Calculated properties

formula & space group & method & result \\
\hline
KZnNpO5 & C2/c & r2SCAN + spin-orbit coupling & valence spin splitting 0.00 meV; valence spin splitting coefficient α 0.00 eV Å; conduction spin splitting 0.00 meV; conduction spin splitting coefficient α 0.00 eV Å \\
C$_7$H$_{10}$N$_2$O & Pca2$_1$ & r2SCAN + spin-orbit coupling & valence spin splitting 0.00 meV; conduction spin splitting 0.00 meV \\
(CO$_2$)(Cl$_2$) & C2/m & r2SCAN + spin-orbit coupling & valence spin splitting 0.00 meV; valence spin splitting coefficient α 0.00 eV Å; conduction spin splitting 0.00 meV; conduction spin splitting coefficient α 0.00 eV Å \\
Tl2AgICl4 & P2/m & r2SCAN + spin-orbit coupling & valence spin splitting 0.00 meV; valence spin splitting coefficient α 0.00 eV Å; conduction spin splitting 0.00 meV; conduction spin splitting coefficient α 0.00 eV Å \\
SrSn$_2$S$_4$ & Pnma & r2SCAN + spin-orbit coupling & valence spin splitting 0.00 meV; valence spin splitting coefficient α 0.00 eV Å; conduction spin splitting 0.00 meV; conduction spin splitting coefficient α 0.00 eV Å \\
RbMg$_4$Sb$_2$As & P4/mmm & r2SCAN + spin-orbit coupling & valence spin splitting 0.00 meV; valence spin splitting coefficient α 0.00 eV Å; conduction spin splitting 0.00 meV; conduction spin splitting coefficient α 0.00 eV Å \\
C$_{10}$H$_9$Br$_4$N$_3$Pt & P2$_1$/m & r2SCAN + spin-orbit coupling & valence spin splitting 0.00 meV; valence spin splitting coefficient α 0.00 eV Å; conduction spin splitting 0.00 meV; conduction spin splitting coefficient α 0.00 eV Å \\
Y3Ga5HfO14 & P321 & r2SCAN + spin-orbit coupling & valence spin splitting 6 meV; conduction spin splitting 0.00 meV \\
Ac$_3$PaP$_2$N$_8$ & P-3m1 & r2SCAN + spin-orbit coupling & valence spin splitting 0.00 meV; valence spin splitting coefficient α 0.00 eV Å; conduction spin splitting 0.00 meV; conduction spin splitting coefficient α 0.00 eV Å \\
CsYbI3 & Pnma & r2SCAN + spin-orbit coupling & valence spin splitting 0.00 meV; valence spin splitting coefficient α 0.00 eV Å; conduction spin splitting 0.00 meV; conduction spin splitting coefficient α 0.00 eV Å \\
KCa(CO$_3$)F & P-6m2 & r2SCAN + spin-orbit coupling & valence spin splitting 0.00 meV; conduction spin splitting 0.00 meV \\
K$_3$Ca$_2$TaO$_6$ & C2/m & r2SCAN + spin-orbit coupling & valence spin splitting 0.00 meV; valence spin splitting coefficient α 0.00 eV Å; conduction spin splitting 0.00 meV; conduction spin splitting coefficient α 0.00 eV Å \\